Q: What does r2SCAN give for the (100) surface of SmMg2H7 (space group P41212) (ending in H (out of MgH2) over MgH (out of MgH2), 2 H, H, H, Sm2Mg2H2, H, H, 2 H, MgH2, MgH2 and 2 H) (remark: 4f levels left out)?
A: The direction-averaged surface stress (tensile positive) is 0.8 N/m.

Q: What does r2SCAN+U give for a (101)-oriented Ni3Nd4O8 surface (space group I4/mmm) (a half layer of O termination above Nd, O, Nd, O and NiO) (remark: 4f levels left out)?
A: The direction-averaged surface stress (tensile positive) is 1.6 N/m.

Task: estimate the r2SCAN result for a (100)-oriented BiY3O3 surface (space group C2/m) (O termination above YBi).
Answer: direction-averaged surface stress (tensile positive) 1.2 N/m

Task: estimate the r2SCAN result for a (11-1)-oriented fergusonite NbLuO4 surface (O termination above Lu).
Answer: direction-averaged surface stress (tensile positive) 1.6 N/m

Q: What does r2SCAN give for a (100)-oriented AlZrCo2 surface (space group Fm-3m) (a half layer of Co termination above ZrAl)?
A: The direction-averaged surface stress (tensile positive) is 2.7 N/m.

Task: estimate the r2SCAN+rVV10 result for the (0001) surface of Sb2Se3 (space group R-3c) (ending in Sb over 3 Se).
Answer: direction-averaged surface stress (tensile positive) 0.1 N/m

Q: What does r2SCAN give for a (111)-oriented Sc4GeAs2Se surface (space group P2/m) (Sc4GeAs2Se termination above Sc4GeAs2Se)?
A: The direction-averaged surface stress (tensile positive) is 1.6 N/m.

Task: estimate the r2SCAN result for a (100)-oriented SnCaBa surface (space group Pnma) (Ba termination above Ca).
Answer: direction-averaged surface stress (tensile positive) 0.7 N/m

Q: What does r2SCAN give for a (100)-oriented Nb3Sc2Ge4 surface (space group Pnma) (3 Ge termination above 3 Nb)?
A: The direction-averaged surface stress (tensile positive) is 0.2 N/m.

Task: estimate the r2SCAN result for the (001) surface of Y3Pt (space group Pnma) (ending in Pt over Y).
Answer: direction-averaged surface stress (tensile positive) -0.4 N/m